First-principles data

garnet-type Cd$_{3}$Ge$_{3}$O$_{12}$Sc$_{2}$ was studied in r²SCAN, where its energy above the convex hull equals 0.0 meV/atom, its cohesive energy equals 5.08 eV per atom and its density ρ equals 5.73 g/cc.

Within r²SCAN, Cu$_{2}$Er$_{2}$In (No. 127) is found to have an interband ε$_{2}$ at 0.5 eV of 54, an interband ε$_{2}$ at 0.75 eV of 30, an interband ε$_{2}$ at 1 eV of 34, an interband ε$_{2}$ at 1.25 eV of 29, an interband ε$_{2}$ at 1.5 eV of 19 and an interband ε$_{2}$ at 2 eV of 16.

Within HSE06, Ba$_{3}$Cu$_{2}$O$_{10}$PtY$_{2}$ (No. 12) is found to have a calculated direct band gap of 3.55 eV and a calculated electronic band gap E$_{g}$ with SOC included of 3.45 eV.

RuTa$_{3}$ (No. 123) was studied in AM05, where its atomic volume equals 16.5 A^3/atom.

C$_{14}$H$_{15}$BrN$_{2}$O$_{2}$ (No. 5) was studied in r2SCAN+rVV10, where its n-type DOS effective mass equals 13 m0, its effective density of states for electrons at T = 300 K equals 1.2e+21 per cm³, its energy separation to the next conduction band equals 0.01 eV, its m$_{h}$ equals 8.4 m0, its valence-band density-of-states effective mass equals 5.5 m0 and its N$_{V}$ (300 K) equals 3.2e+20 per cm³.

BaCaF$_{7}$Ga (No. 13) was studied in r²SCAN, where its n-type DOS effective mass equals 0.57 m0, its effective density of states for electrons at T = 300 K equals 1.1e+19 per cm³, its energy separation to the next conduction band equals 0.18 eV, its m$_{h}$ equals 37 m0, its valence-band density-of-states effective mass equals 15 m0 and its N$_{V}$ (300 K) equals 1.4e+21 per cm³.

Cu$_{2}$S$_{4}$TiZn (No. 121) was studied in N12 (remark: doubtful), where its ε(0) equals 13.3.

Within r²SCAN, Pd$_{5}$Sr$_{4}$Zn$_{3}$ (No. 187) is found to have a bulk modulus B of 56 GPa.

Br$_{2}$CaH$_{4}$O$_{2}$ (No. 12) was studied in HSE06+BSE, where its refractive index n at 589 nm with electron-hole interaction equals 1.773.

Within rev-vdW-DF2, ordered Cs$_{0.5}$Rb$_{0.25}$K$_{0.25}$H (No. 123) is found to have an atomic volume of 27.6 A^3/atom.

Within r²SCAN, Mg3ZrPt2 (Pmc21) is found to have a shear modulus μ of 27.6 GPa, an E of 75.8 GPa, a Poisson's ratio ν of 0.37, a density ρ of 8.22 g/cc, a bulk modulus B of 98.5 GPa and a universal anisotropy index (5G_V/G$_{R}$ + K$_{V}$/K$_{R}$ − 6) of 1.1.

Within r²SCAN, MnPd5Sb (P4/mmm) is found to have an atomic volume of 16.7 A^3/atom.